Simulation summary

r2SCAN meta-GGA run on V2O2(CN2) in P-3m1, at 300 K finished: median phonon MFP for thermal transport = 14 nm, median group velocity of heat-carrying phonons = 3.7 km s⁻¹, median lifetime of the phonons responsible for heat conduction = 3.2 ps
r2SCAN meta-GGA run on calcium pyrophosphate (Ca2P2O7) in C2/m finished: Bader volume averaged over Ca sites = 12.3 Å³, Bader volume averaged over P sites = 2.8 Å³, Bader volume averaged over O sites = 16.2 Å³
r2SCAN meta-GGA run on Pd4PtSn in Cmmm, 119Sn Mössbauer spectrum finished: isomeric shift of Sn referred to CaSnO3 or SnO2 = 1.43 mm/s, ΔEQ(Sn) = 0.28 mm/s, electric field gradient (EFG) Vzz at tin nuclei = -3.36 ×10²¹ V/m², EFG asymmetry parameter η at the Sn site = 0.18
HSE06 hybrid DFT run on (110) Pd5CuIn4 surface in P4/mmm, 9.1 Å thick layer finished: work function Φ = 4.50 eV
r2SCAN+rVV10 run on Li2SrBr4 in C2/m finished: distance to the convex hull = 53 meV atom⁻¹, cohesive energy (E_coh) = 3.57 eV per atom, crystallographic density Dx = 3.36 g/cm^3
r2SCAN+rVV10 shifted to the HSE06 gap run on BaIrCl6 in C2/c finished: calculated onset–gap separation (E_onset − E_gap) = 0.00 eV, absorption threshold for vertical transitions at α = 10 μm⁻¹ = 1.27 eV, theoretical maximum power conversion efficiency of a 0.5 μm thick solar cell from direct absorption = 30.4 %
HSE06 hybrid DFT run on Li2CdSnS4 in I-42m, -3% biaxial strain in the (001) plane finished: calculated VBM–CBM gap = 3.06 eV [experiment: unstrained Li2CdSnS4 (orthorhombic, Pmn21): band gap = 3.26 eV]
HSE06 hybrid DFT run on Na3Tl3VCl8 in R-3m finished: calculated minimum direct band gap = 2.61 eV, calculated fundamental gap including spin–orbit effects = 2.37 eV
r2SCAN+rVV10 run on R3m NiS(11-20) on P4/nmm SnO(001) finished: shortest distance across the interface = 2.45 Å, interface dipole potential = 1.62 eV
r2SCAN meta-GGA run on Gd3MnGaS7 in P63 finished: rms thermal displacement of S atoms parallel to c at 298 K = 0.089 Å, u_rms,⊥c(S, 298 K) = 0.090 Å
r2SCAN+rVV10 run on Sc5Bi4 in I4/m finished: bulk modulus B0 = 42 GPa
r2SCAN+rVV10 run on Zn (0001)/KNdS2 (10-14) junction (remark: this method failed a lab check: work of separation) finished: ideal work of separation = 0.72 J/m2
r2SCAN shifted to the HSE06 gap run on ZnSe3O9 in Cc finished: zero-frequency electronic refractive index = 1.80, ion-clamped dielectric constant = 3.23, RI at 589 nm = 1.84, long-wavelength birefringence = 0.108, Δn(589 nm) = 0.119, Abbe number = 30
r2SCAN+rVV10 run on TaNi3 (100)/CaTi2O4 (001) junction finished: ideal work of separation = 2.90 J/m2, shortest distance across the interface = 1.97 Å, contact potential across the interface = 2.19 eV
r2SCAN meta-GGA run on C15 ThOs2 finished: 400–700 nm absorption cross section per volume of a sphere in water in the small-particle limit = 12 μm²/μm³, 700–1350 nm absorption cross section per volume of a sphere in water in the small-particle limit = 2.6 μm²/μm³
r2SCAN+rVV10 run on (001) CdIn2SiAs4 surface in I-42m, terminated by a half layer of In over 2 As, from the bulk band edges finished: conduction band minimum below the vacuum level = 4.15 eV